Calculated properties

r2SCAN meta-GGA gives CaGaGe3 (space group P21/m) an electric field gradient V<sub>zz</sub> at Ca of -1.70 ×10²¹ V/m², an EFG asymmetry parameter η at the Ca site of 0.77, an abs(C<sub>Q</sub>) for Ca of 1.68 MHz, a highest nuclear quadrupole resonance frequency of calcium of 0.338 MHz, an electric field gradient V<sub>zz</sub> at Ga of -1.51 ×10²¹ V/m² and an EFG asymmetry parameter η at the Ga site of 0.20.

r2SCAN+rVV10 gives C<sub>30</sub>H<sub>44</sub>S<sub>4</sub> (space group P-1) a m<sub>e</sub>* of 15.00 m0.

r2SCAN meta-GGA predicts that LiSnP (space group P63mc) has a density of 3.53 g/cm3, an energy relative to competing phases of 100 meV/atom and a cohesive energy E<sub>c</sub> of 3.06 eV/atom.

r2SCAN meta-GGA gives a random substitutional alloy of Sc<sub>2</sub>Ge<sub>1.5</sub>Si<sub>0.5</sub>O<sub>7</sub> (space group C2/m) an enthalpy of mixing of 2.2 meV/atom, a regular-solution coefficient of the mixing energy of 0.066 eV per shared site, a density of 4.02 g/cm3 and a deviation from Vegard's law, (V − V<sub>Vegard</sub>)/V<sub>Vegard</sub> of -0.2 %.

r2SCAN meta-GGA predicts that the Si 2p core level of Ni2GeSi (space group P21/m) (reference: silicon, in space group 227) has a Fermi-referenced E<sub>B</sub> of 99.26 eV, a BE shift of 0.47 eV, an initial-state term of the binding energy shift ΔE<sub>B</sub> of 0.82 eV and a final-state contribution to the core-level shift of -0.35 eV.

HSE06 hybrid DFT gives the Al<sub>Zn</sub> defect in YZnAsO (space group P4/nmm) (remark: further charges may be stable) a (1-/1+) defect level above the top of the valence band of 1.72 eV and a (1-/1+) defect level below the bottom of the conduction band of 0.08 eV.

HSE06 hybrid DFT predicts that Ca<sub>2</sub>TbUO<sub>6</sub> (space group R3) (remark: 4f levels left out) has a calculated VBM–CBM gap of 4.0 eV.

r2SCAN+rVV10 with HSE06 band edges predicts that PtCoO<sub>2</sub>(0001) (R-3m) deposited on AlN(11-20) (P6<sub>3</sub>mc) (remark: this method failed a lab check: a barrier's change between two metals on one substrate) has an n-type Schottky barrier of 3.94 eV and a p-type Schottky barrier of 1.70 eV.

r2SCAN meta-GGA predicts that Sr<sub>3</sub>AgAl<sub>3</sub> (space group C2/m) has an ε′(633 nm) of -3.7 and an absorptive part ε<sub>2</sub> of the complex permittivity for 633 nm light of 13.

DFT-LDA predicts that TiCoPtZn (space group I-4m2) has an electronic density of states near the Fermi level (within about 0.4 eV) of 0.697 states/eV per atom and a maximum atom-resolved spin moment of 0.881 μB.

r2SCAN meta-GGA predicts that Pd<sub>6</sub>Zn<sub>5</sub>Sb (space group Cmmm) has an orbital-resolved DOS at E<sub>F</sub> for Pd 4d (eV⁻¹ per Pd atom) of 0.27, an orbital-resolved DOS at E<sub>F</sub> for Zn 3d (eV⁻¹ per Zn atom) of 0.007, an orbital-resolved DOS at E<sub>F</sub> for Sb 5s (eV⁻¹ per Sb atom) of 0.081 and an orbital-resolved DOS at E<sub>F</sub> for Sb 5p (eV⁻¹ per Sb atom) of 0.67.

r2SCAN shifted to the HSE06 gap gives ordered LiVSe<sub>0.5</sub>S<sub>1.5</sub> (space group P3m1) an ordinary-ray index of refraction at a wavelength of 589 nm of 3.90 and a refractive index along the c axis at 589 nm of 2.99.